* VMn3Te8 in R-3m: HSE06 magnetic moment 10.69 μB/formula unit
* shandite-type Ni3Sn2S2 in R-3m: r2SCAN magnetic moment 0.00 μB/formula unit